[HSE12s] Heusler MnCo₂Sn, strained +3.38% in shear between [110] and [001] (remark: doubtful): lowest Γ-point phonon frequency excluding acoustic modes (imaginary reported as negative) = 148.1 cm-1
[r2SCAN + SOC] rhombohedral BaZn(SeO₄)₂ (R-3, no. 148), electrons: thermoelectric power (TEP) at 900 K with doping of 1e+18 per cubic centimetre = -551 μV/K, thermoelectric power (TEP) at 900 K with doping of 1e+19 per cubic centimetre = -354 μV/K, thermoelectric power (TEP) at 900 K with doping of 1e+20 per cubic centimetre = -170 μV/K
[HSE] monoclinic Mg₅ZnO₆ (C2/m, no. 12), (111) face, Mg₂O₂-terminated, with MgZnO₂ beneath, from the bulk band edges: surface electron affinity (EA) = 0.5 eV
[r2SCAN+U shifted to the HSE06 gap] triclinic NbV₂O₆ (P1, no. 1): index of refraction at 59° to the b-axis for a wavelength of 589 nm = 2.37, 589 nm refractive index for polarization 29° off the c-axis = 2.52, n(589 nm) at 51° from the a axis = 2.73